Simulation summary

Formula  Space group  Functional  Molar heat capacity at constant volume at 50 K [J/(mol K)]  Molar heat capacity at constant volume at 100 K [J/(mol K)]  Molar heat capacity at constant volume at 200 K [J/(mol K)]  Molar heat capacity at constant volume at 298 K [J/(mol K)]  Molar heat capacity at constant volume at 600 K [J/(mol K)]  Molar heat capacity at constant volume at 1000 K [J/(mol K)]
rhombohedral Sr2BN2Br  R-3m  r²SCAN  41.4  74.4  104.4  118.2  135.6  143.4
tetragonal Ag2MgSnS4  P-42m  r²SCAN  67.2  116.0  166.4  182.4  195.2  197.6